Calculated properties

LaPtZnAl2 in P4/nmm / r2SCAN / zinc 3d occupation number per atom 9.9 / band center ε_3d − EF of occupied Zn states -7.36 eV / aluminum 3p occupation number per atom 2.4 / band center ε_3p − EF of occupied Al states -2.80 eV